Calculated properties

r2SCAN with HSE06 band edges gives Si on the Ta site ($\mathrm{Si_{Ta}}$) in Sr$_3$Ta$_6$Si$_4$O$_{26}$ in P$\bar{6}$2m, hexagonal (remark: further charges may be stable) a zero-phonon energy for electron capture at a centre of charge 0 of 3.10 eV, a Franck–Condon relaxation energy on electron trapping by the 0 charge state of 1.65 eV, a mean phonon energy E$_{ph}$ for capture of an electron by the 0 charge state of 61 meV, a lower-bound estimate of the Huang–Rhys parameter S for electron trapping in charge state 0 of 27.1, a classical barrier height E$_b$ for radiationless electron capture at defect charge 0 of 0.32 eV and a peak photon energy emitted if electron capture by the 0 charge state is radiative of 1.45 eV.
r2SCAN with HSE06 band edges predicts that a P-on-S substitution ($\mathrm{P_{S}}$) in In$_2$S$_3$ in I4$_1$/amd, tetragonal (site 16h at 0 0.02 0.41) has a zero-phonon energy for electron capture at a centre of charge 0 of 1.23 eV, a Franck–Condon relaxation energy on electron trapping by the 0 charge state of 0.34 eV, a mean phonon energy E$_{ph}$ for capture of an electron by the 0 charge state of 27 meV, a lower-bound estimate of the Huang–Rhys parameter S for electron trapping in charge state 0 of 12.4, a classical barrier height E$_b$ for radiationless electron capture at defect charge 0 of 0.59 eV and a peak photon energy emitted if electron capture by the 0 charge state is radiative of 0.89 eV.
r2SCAN with HSE06 band edges predicts that Al on the Sn site ($\mathrm{Al_{Sn}}$) in Ca$_2$Al$_2$Sn$_2$O$_9$ in Pbcn, orthorhombic has a zero-phonon energy for electron capture at a centre of charge 0 of 3.39 eV.
r2SCAN+rVV10 with HSE06 band edges gives Mo vacancy in 2H-MoSeS in P63mc a zero-phonon line for hole capture in charge state -2 of 0.93 eV, a d$_{FC}$ (hole capture, initial charge state -2) of 0.08 eV, an avg. phonon energy (h⁺ capture at q = -2) of 21 meV, a lower-bound Huang-Rhys factor for capture of a hole by the defect with charge -2 of 3.9, a classical barrier for nonradiative hole capture in charge state -2 of 2.25 eV and an emission peak energy for radiative hole capture in charge state -2 of 0.85 eV.
r2SCAN with HSE06 band edges predicts that a F-on-O substitution ($\mathrm{F_{O}}$) in RbZn$_2$(BO$_3$)Cl$_2$ in R32, rhombohedral has a zero-phonon line for hole capture in charge state -1 of 3.58 eV, a d$_{FC}$ (hole capture, initial charge state -1) of 1.19 eV, an avg. phonon energy (h⁺ capture at q = -1) of 52 meV, an emission peak energy for radiative hole capture in charge state -1 of 2.39 eV and a spectral width of the emission at T = 300 K (h⁺ capture, initial q = -1) of 0.67 eV.
r2SCAN with HSE06 band edges gives Mg on In's site in In2TeO6 in P321 (site 3f at 0.71 0 0.5) (remark: further charges may be stable) a zero-phonon energy for electron capture at a centre of charge 0 of 1.80 eV, a Franck–Condon relaxation energy on electron trapping by the 0 charge state of 1.13 eV, a mean phonon energy E$_{ph}$ for capture of an electron by the 0 charge state of 52 meV, a lower-bound estimate of the Huang–Rhys parameter S for electron trapping in charge state 0 of 21.6, a classical barrier height E$_b$ for radiationless electron capture at defect charge 0 of 0.10 eV and a peak photon energy emitted if electron capture by the 0 charge state is radiative of 0.67 eV.
r2SCAN with HSE06 band edges predicts that an O vacancy defect ($\mathrm{Vac_{O}}$) in Zn$_3$Mo$_2$O$_9$ in P2$_1$/m, monoclinic (site 2e at 0.34 0.25 0.74) (remark: further charges may be stable) has a zero-phonon line for hole capture in charge state 0 of 2.57 eV and a d$_{FC}$ (hole capture, initial charge state 0) of 1.95 eV.
r2SCAN with HSE06 band edges gives a Cl-on-O substitution ($\mathrm{Cl_{O}}$) in Li$_5$TaO$_5$ in C2/m, monoclinic (site 4i at 0.16 0 0.82) (remark: further charges may be stable) a zero-phonon line for hole capture in charge state 0 of 4.43 eV, a d$_{FC}$ (hole capture, initial charge state 0) of 0.91 eV, an avg. phonon energy (h⁺ capture at q = 0) of 90 meV, a lower-bound Huang-Rhys factor for capture of a hole by the defect with charge 0 of 10.1, a classical barrier for nonradiative hole capture in charge state 0 of 3.43 eV and an emission peak energy for radiative hole capture in charge state 0 of 3.53 eV.
r2SCAN with HSE06 band edges predicts that a H interstitial ($\mathrm{H_{i}}$) in Pa$_3$Rh$_3$Sb$_4$ in I$\bar{4}$3d, cubic has a zero-phonon line for hole capture in charge state 0 of 0.62 eV, a d$_{FC}$ (hole capture, initial charge state 0) of 0.06 eV, an emission peak energy for radiative hole capture in charge state 0 of 0.56 eV and a spectral width of the emission at T = 300 K (h⁺ capture, initial q = 0) of 0.13 eV.
r2SCAN with HSE06 band edges gives Mn on Si's site in 3C-SiC in F-43m a zero-phonon line for hole capture in charge state 0 of 1.55 eV, a d$_{FC}$ (hole capture, initial charge state 0) of 0.31 eV, an avg. phonon energy (h⁺ capture at q = 0) of 79 meV and an emission peak energy for radiative hole capture in charge state 0 of 1.24 eV.
r2SCAN with HSE06 band edges predicts that H vacancy in CaH2P2O7 in C2/c (remark: further charges may be stable) has a zero-phonon energy for electron capture at a centre of charge 0 of 5.87 eV, a Franck–Condon relaxation energy on electron trapping by the 0 charge state of 1.50 eV, a mean phonon energy E$_{ph}$ for capture of an electron by the 0 charge state of 98 meV, a lower-bound estimate of the Huang–Rhys parameter S for electron trapping in charge state 0 of 15.3, a classical barrier height E$_b$ for radiationless electron capture at defect charge 0 of 3.18 eV and a peak photon energy emitted if electron capture by the 0 charge state is radiative of 4.37 eV.
r2SCAN with HSE06 band edges predicts that a Hf-on-La substitution ($\mathrm{Hf_{La}}$) in La$_2$Zr$_2$O$_7$ in Fd$\bar{3}$m, cubic (remark: further charges may be stable) has a zero-phonon line for hole capture in charge state -3 of 4.41 eV, a d$_{FC}$ (hole capture, initial charge state -3) of 0.86 eV, an avg. phonon energy (h⁺ capture at q = -3) of 39 meV, a lower-bound Huang-Rhys factor for capture of a hole by the defect with charge -3 of 21.9 and an emission peak energy for radiative hole capture in charge state -3 of 3.55 eV.
r2SCAN with HSE06 band edges gives a Li-on-Mg substitution ($\mathrm{Li_{Mg}}$) in Mg$_2$InPN$_4$ in Pmn2$_1$, orthorhombic (remark: further charges may be stable) a zero-phonon energy for electron capture at a centre of charge 0 of 2.28 eV, a Franck–Condon relaxation energy on electron trapping by the 0 charge state of 0.76 eV, a mean phonon energy E$_{ph}$ for capture of an electron by the 0 charge state of 70 meV, a lower-bound estimate of the Huang–Rhys parameter S for electron trapping in charge state 0 of 10.9, a classical barrier height E$_b$ for radiationless electron capture at defect charge 0 of 0.76 eV and a peak photon energy emitted if electron capture by the 0 charge state is radiative of 1.52 eV.
r2SCAN with HSE06 band edges predicts that Li on Sr's site in brownmillerite Sr2In2O5 in Ima2 (remark: further charges may be stable) has a zero-phonon energy for electron capture at a centre of charge 0 of 1.96 eV, a Franck–Condon relaxation energy on electron trapping by the 0 charge state of 0.87 eV, a mean phonon energy E$_{ph}$ for capture of an electron by the 0 charge state of 45 meV, a lower-bound estimate of the Huang–Rhys parameter S for electron trapping in charge state 0 of 19.3, a classical barrier height E$_b$ for radiationless electron capture at defect charge 0 of 0.34 eV and a peak photon energy emitted if electron capture by the 0 charge state is radiative of 1.09 eV.
r2SCAN with HSE06 band edges gives Si on As's site in CaAs2O6 in P-31m (remark: further charges may be stable) a zero-phonon energy for electron capture at a centre of charge 0 of 3.79 eV, a Franck–Condon relaxation energy on electron trapping by the 0 charge state of 1.31 eV, a mean phonon energy E$_{ph}$ for capture of an electron by the 0 charge state of 67 meV, a lower-bound estimate of the Huang–Rhys parameter S for electron trapping in charge state 0 of 19.5, a classical barrier height E$_b$ for radiationless electron capture at defect charge 0 of 1.17 eV and a peak photon energy emitted if electron capture by the 0 charge state is radiative of 2.48 eV.
r2SCAN with HSE06 band edges predicts that a Mg-on-La substitution ($\mathrm{Mg_{La}}$) in LaAlO$_3$ in Cmcm, orthorhombic (site 8e at 0.33 0 0) has a zero-phonon energy for electron capture at a centre of charge 0 of 4.56 eV, a Franck–Condon relaxation energy on electron trapping by the 0 charge state of 1.33 eV, a mean phonon energy E$_{ph}$ for capture of an electron by the 0 charge state of 54 meV, a lower-bound estimate of the Huang–Rhys parameter S for electron trapping in charge state 0 of 24.5, a classical barrier height E$_b$ for radiationless electron capture at defect charge 0 of 1.97 eV and a peak photon energy emitted if electron capture by the 0 charge state is radiative of 3.23 eV.
r2SCAN+rVV10 with HSE06 band edges gives Mg on Na's site in Na3DyCl6 in P21/c (site 2a at 0 0 0) (remark: further charges may be stable) a zero-phonon line for hole capture in charge state 0 of 5.36 eV, a d$_{FC}$ (hole capture, initial charge state 0) of 0.93 eV, an avg. phonon energy (h⁺ capture at q = 0) of 28 meV, a lower-bound Huang-Rhys factor for capture of a hole by the defect with charge 0 of 32.7, a classical barrier for nonradiative hole capture in charge state 0 of 5.31 eV and an emission peak energy for radiative hole capture in charge state 0 of 4.43 eV.
r2SCAN with HSE06 band edges gives a H interstitial ($\mathrm{H_{i}}$) in zircon-type CaCrO$_4$ a zero-phonon line for hole capture in charge state 0 of 2.48 eV, an avg. phonon energy (h⁺ capture at q = 0) of 89 meV, an emission peak energy for radiative hole capture in charge state 0 of 1.74 eV and a spectral width of the emission at T = 300 K (h⁺ capture, initial q = 0) of 0.62 eV.
r2SCAN with HSE06 band edges predicts that interstitial H in Al2Sn(BO3)2F2 in I41/amd has a zero-phonon line for hole capture in charge state -1 of 2.75 eV and a d$_{FC}$ (hole capture, initial charge state -1) of 2.19 eV.
r2SCAN with HSE06 band edges gives a N-on-O substitution ($\mathrm{N_{O}}$) in double perovskite Sr$_2$SmSbO$_6$ (site 4e at 0.27 0.69 0.04) a zero-phonon energy for electron capture at a centre of charge 0 of 3.16 eV, a Franck–Condon relaxation energy on electron trapping by the 0 charge state of 1.09 eV, a mean phonon energy E$_{ph}$ for capture of an electron by the 0 charge state of 52 meV, a lower-bound estimate of the Huang–Rhys parameter S for electron trapping in charge state 0 of 21.0, a classical barrier height E$_b$ for radiationless electron capture at defect charge 0 of 0.98 eV and a peak photon energy emitted if electron capture by the 0 charge state is radiative of 2.07 eV.
r2SCAN+rVV10 with HSE06 band edges gives a Sb-on-Se substitution ($\mathrm{Sb_{Se}}$) in CsTeSe$_3$ in P2$_1$/c, monoclinic (site 4e at 0.45 0.2 0.58) a zero-phonon energy for electron capture at a centre of charge 0 of 1.05 eV, a Franck–Condon relaxation energy on electron trapping by the 0 charge state of 0.30 eV, a mean phonon energy E$_{ph}$ for capture of an electron by the 0 charge state of 13 meV, a lower-bound estimate of the Huang–Rhys parameter S for electron trapping in charge state 0 of 22.4, a classical barrier height E$_b$ for radiationless electron capture at defect charge 0 of 0.47 eV and a peak photon energy emitted if electron capture by the 0 charge state is radiative of 0.75 eV.
r2SCAN+rVV10 with HSE06 band edges predicts that a Cd vacancy defect ($\mathrm{Vac_{Cd}}$) in ordered Mg$_{0.2}$Cd$_{0.8}$S in I$\bar{4}$, tetragonal (remark: further charges may be stable) has a zero-phonon energy for electron capture at a centre of charge -1 of 1.15 eV, a Franck–Condon relaxation energy on electron trapping by the -1 charge state of 0.58 eV, a mean phonon energy E$_{ph}$ for capture of an electron by the -1 charge state of 18 meV, a lower-bound estimate of the Huang–Rhys parameter S for electron trapping in charge state -1 of 32.2, a classical barrier height E$_b$ for radiationless electron capture at defect charge -1 of 0.14 eV and a peak photon energy emitted if electron capture by the -1 charge state is radiative of 0.58 eV.
DD-RSH-CAM predicts that a substitutional Er impurity at the In site in IGZO in R3m, rhombohedral has a zero-phonon energy for electron capture at a centre of charge +1 of 3.41 eV, a Franck–Condon relaxation energy on electron trapping by the +1 charge state of 1.32 eV, a mean phonon energy E$_{ph}$ for capture of an electron by the +1 charge state of 41 meV, a lower-bound estimate of the Huang–Rhys parameter S for electron trapping in charge state +1 of 32.5, a classical barrier height E$_b$ for radiationless electron capture at defect charge +1 of 0.82 eV and a peak photon energy emitted if electron capture by the +1 charge state is radiative of 2.08 eV.
r2SCAN+rVV10 with HSE06 band edges gives a Sc-on-Be substitution ($\mathrm{Sc_{Be}}$) in alpha-BeCl$_2$ in Ibam, orthorhombic a zero-phonon line for hole capture in charge state 0 of 4.32 eV, a d$_{FC}$ (hole capture, initial charge state 0) of 0.58 eV, an avg. phonon energy (h⁺ capture at q = 0) of 45 meV, a lower-bound Huang-Rhys factor for capture of a hole by the defect with charge 0 of 13.0, a classical barrier for nonradiative hole capture in charge state 0 of 6.03 eV and an emission peak energy for radiative hole capture in charge state 0 of 3.74 eV.
r2SCAN with HSE06 band edges gives an Ir vacancy defect ($\mathrm{Vac_{Ir}}$) in IrSb$_2$ in P2$_1$/c, monoclinic a zero-phonon energy for electron capture at a centre of charge +1 of 0.44 eV, a Franck–Condon relaxation energy on electron trapping by the +1 charge state of 0.08 eV, a peak photon energy emitted if electron capture by the +1 charge state is radiative of 0.36 eV and a full width at half maximum of the emission band at 300 K for electron capture at charge +1 of 0.15 eV.
r2SCAN+rVV10 with HSE06 band edges predicts that a Cd vacancy defect ($\mathrm{Vac_{Cd}}$) in ordered Mg$_{0.25}$Cd$_{0.75}$Se in P$\bar{4}$3m, cubic has a zero-phonon energy for electron capture at a centre of charge +2 of 1.13 eV and a Franck–Condon relaxation energy on electron trapping by the +2 charge state of 1.26 eV.
r2SCAN with HSE06 band edges predicts that a Si interstitial ($\mathrm{Si_{i}}$) in zircon-type ZrSiO$_4$ has a zero-phonon line for hole capture in charge state 0 of 4.20 eV, a d$_{FC}$ (hole capture, initial charge state 0) of 1.29 eV, an avg. phonon energy (h⁺ capture at q = 0) of 65 meV, a classical barrier for nonradiative hole capture in charge state 0 of 1.63 eV, an emission peak energy for radiative hole capture in charge state 0 of 2.90 eV and a spectral width of the emission at T = 300 K (h⁺ capture, initial q = 0) of 0.74 eV.
r2SCAN with HSE06 band edges predicts that a Zn vacancy defect ($\mathrm{Vac_{Zn}}$) in ZnIn$_2$SnP$_4$ in I$\bar{4}$2m, tetragonal (remark: further charges may be stable) has a zero-phonon energy for electron capture at a centre of charge +2 of 0.94 eV, a Franck–Condon relaxation energy on electron trapping by the +2 charge state of 0.29 eV, a mean phonon energy E$_{ph}$ for capture of an electron by the +2 charge state of 13 meV, a lower-bound estimate of the Huang–Rhys parameter S for electron trapping in charge state +2 of 21.6, a classical barrier height E$_b$ for radiationless electron capture at defect charge +2 of 0.36 eV and a peak photon energy emitted if electron capture by the +2 charge state is radiative of 0.65 eV.
r2SCAN with HSE06 band edges gives a F interstitial ($\mathrm{F_{i}}$) in Ca$_2$NF in Fd$\bar{3}$m, cubic a zero-phonon energy for electron capture at a centre of charge 0 of 2.25 eV, a Franck–Condon relaxation energy on electron trapping by the 0 charge state of 0.59 eV, a mean phonon energy E$_{ph}$ for capture of an electron by the 0 charge state of 52 meV, a lower-bound estimate of the Huang–Rhys parameter S for electron trapping in charge state 0 of 11.3, a classical barrier height E$_b$ for radiationless electron capture at defect charge 0 of 1.18 eV and a peak photon energy emitted if electron capture by the 0 charge state is radiative of 1.66 eV.
r2SCAN+rVV10 with HSE06 band edges gives an In vacancy defect ($\mathrm{Vac_{In}}$) in InGaS$_3$ in Cmc2$_1$, orthorhombic (remark: further charges may be stable) a zero-phonon line for hole capture in charge state 0 of 1.56 eV and a d$_{FC}$ (hole capture, initial charge state 0) of 1.40 eV.
r2SCAN+rVV10 with HSE06 band edges gives a Sb-on-Te substitution ($\mathrm{Sb_{Te}}$) in K$_2$Te$_3$ in Pnma, orthorhombic (site 4c at 0.38 0.25 0.19) (remark: further charges may be stable) a zero-phonon line for hole capture in charge state -1 of 0.93 eV, a d$_{FC}$ (hole capture, initial charge state -1) of 0.24 eV, an avg. phonon energy (h⁺ capture at q = -1) of 14 meV, a lower-bound Huang-Rhys factor for capture of a hole by the defect with charge -1 of 17.2, a classical barrier for nonradiative hole capture in charge state -1 of 0.50 eV and an emission peak energy for radiative hole capture in charge state -1 of 0.69 eV.
r2SCAN with HSE06 band edges gives a N-on-O substitution ($\mathrm{N_{O}}$) in CaO$_2$ in C2/c, monoclinic a zero-phonon line for hole capture in charge state -1 of 2.85 eV, a d$_{FC}$ (hole capture, initial charge state -1) of 1.17 eV, an avg. phonon energy (h⁺ capture at q = -1) of 74 meV, a lower-bound Huang-Rhys factor for capture of a hole by the defect with charge -1 of 15.7, a classical barrier for nonradiative hole capture in charge state -1 of 0.61 eV and an emission peak energy for radiative hole capture in charge state -1 of 1.69 eV.